DFT results

We ran HSE06 hybrid DFT on the Si$_{\mathrm{Ge}}$–P$_{\mathrm{Ge}}$ pair in Ge (germanium) and found that its binding energy (positive if they attract) (Fermi level at the valence band's top) is 0.01 eV, its binding energy (positive if they attract) (Fermi level at mid-gap) is 0.01 eV, its binding energy (positive if they attract) (Fermi level at the conduction band's bottom) is 0.01 eV and its binding energy (positive if they attract) (between neutral defects) is 0.01 eV.
When the Cl$_{\mathrm{O}}$–C$_{\mathrm{O}}$ pair in monoclinic zirconia is calculated with PBE0 (remark: the host may rearrange around C_O–Cl_O(+7); C_O–Cl_O(+7) may not be converged; C_O(+6) may not be converged; a level of C_O–Cl_O may be missing), the binding energy (positive if they attract) (C_O(+6) + Cl_O(+1) → C_O–Cl_O(+7)) is -0.20 eV.